optB88-vdW gives C40 niobium disilicide (P6$_{2}$22) a unit cell volume of 135.3 Å³ and a number of formula units Z of 3. r²SCAN+rVV10+SOC gives orthorhombic Al$_{5}$NbTi$_{6}$ (Cmmm) a unit cell volume of 388.6 Å³ and a number of formula units Z of 2. PET-MAD-S 1.6 (machine-learned potential) predicts that Cu3LaAs2 (P-3m1) has a unit cell volume of 104.4 Å³, a number of atoms in the cell of 6 and a volume per atom of 17.40 Å³. r²SCAN+rVV10 predicts that orthorhombic HfNiTe (Cmcm) has a unit cell volume of 253.2 Å³ and a number of atoms in the cell of 12. optB86b-vdW gives InS2 (P-3m1) a unit cell volume of 62.46 Å³, a number of atoms in the cell of 3 and a volume per atom of 20.82 Å³. r2SCAN meta-GGA predicts that tetragonal Ag$_{2}$SrSiS$_{4}$ (I$\bar{4}$2m) has a unit cell volume of 351.0 Å³ and a number of atoms in the cell of 16. r2SCAN meta-GGA predicts that Cs2MoS4 (Pnma) has a unit cell volume of 961.0 Å³ and a number of formula units Z of 4. DFT (PBEsol) gives orthorhombic MoNbSiGe$_{3}$ (Amm2) a unit cell volume of 180.1 Å³, a number of atoms in the cell of 12 and a volume per atom of 15.01 Å³. HSE06 hybrid DFT gives tetragonal InZnTiZr (P4mm) a unit cell volume (4 atoms) of 74.66 Å³. DFT (PBE) gives Nb6RhGe (Pm-3) a unit cell volume (Z = 1) of 137.7 Å³. DFT (PBEsol) gives trigonal RuTaN$_{2}$ (P3m1) a unit cell volume of 48.93 Å³ and a number of formula units Z of 1. r2SCAN meta-GGA gives rhombohedral In$_{2}$Au$_{9}$Sr (R$\bar{3}$m) a unit cell volume (hexagonal axes) of 747.7 Å³ and a number of atoms in the cell of 36. HSEsol gives orthorhombic KSiH$_{3}$ (potassium silanide) (Pnma) a unit cell volume of 305.8 Å³, a number of atoms in the cell of 20 and a volume per atom of 15.29 Å³. r²SCAN+U gives rhombohedral Fe$_{3}$NiLi$_{3}$O$_{8}$ (R$\bar{3}$m) a unit cell volume (hexagonal axes) of 427.5 Å³ and a number of formula units Z of 3. r²SCAN+rVV10 predicts that tetragonal MnCd$_{2}$MgTe$_{4}$ (I$\bar{4}$2m) has a unit cell volume of 534.6 Å³, a number of atoms in the cell of 16 and a volume per atom of 33.41 Å³. r2SCAN meta-GGA predicts that monoclinic Al$_{3}$Mg$_{3}$Sb$_{3}$SO$_{2}$ (Cm) has a unit cell volume of 535.0 Å³ and a number of atoms in the cell of 24.